| crystal | space group | system | functional | remark | result |
|---|---|---|---|---|---|
| As2SO6 | #18 | - | r²SCAN+rVV10 | - | elastic stiffness C44 15.0 GPa; elastic stiffness C55 4.7 GPa; elastic stiffness C66 32.1 GPa |
| Ag2Cu7 | P-31m | (11-20) surface, 4.6 Å film | r2SCAN | - | work function 4.47 eV |
| Pm-3m BaMoO3(110) on Fd-3m Bi2Ru2O7(110) | - | - | r²SCAN+rVV10 | - | d_min (film–substrate) 1.78 Å |
| intermetallic Y2ZnIn | #123 | - | r2SCAN | - | Vzz(In) -5.39 ×10²¹ V/m²; (Vxx − Vyy)/Vzz at the In site 0.00; magnitude of CQ(In) 101 MHz; frequency of the uppermost In NQR line 16.8 MHz |
| intermetallic VCoPt14 | #123 | - | r2SCAN | - | net magnetization 0.14 T; spin polarisation at the Fermi level -9 % |
| palladium silicide (Pd4Si) | #125 | - | r2SCAN | - | imaginary dielectric function ε2 (interband only) at 0.5 eV 64; imaginary dielectric function ε2 (interband only) at 0.75 eV 47; imaginary dielectric function ε2 (interband only) at 1 eV 34; imaginary dielectric function ε2 (interband only) at 1.25 eV 29; imaginary dielectric function ε2 (interband only) at 1.5 eV 24; imaginary dielectric function ε2 (interband only) at 2 eV 15 |
| amorphous Ti86La14 oxide | - | - | r²SCAN+rVV10 | a learned potential made the glass | mass density 4.37 g/cm³ |
| EuReO4 | Cmcm | - | r2SCAN | - | density of states at the Fermi level 0.82 per eV per atom |
| intermetallic Sc2Pd5In | #55 | - | r2SCAN | - | mean imaginary dielectric constant ε₂ due to interband transitions at wavelengths of 800 to 2500 nm 28 |
| iridium tin telluride (IrSnTe4) | #12 | - | PET-OMAD-S (machine-learned potential) | without LO-TO splitting | ω_max(Γ) 164 cm⁻¹ |
| bismuth tungsten oxide (Bi2W3O12) | #29 | - | r2SCAN | - | E_f -2.07 eV atom⁻¹ |
| In7P2Sb5 | #8 | neutral In-on-Sb antisite defect (site 4 of 5), 42-atom supercell | MS1 | doubtful | total magnetic moment per cell 0.306 Bohr magnetons; maximum local spin moment 0.033 Bohr magnetons |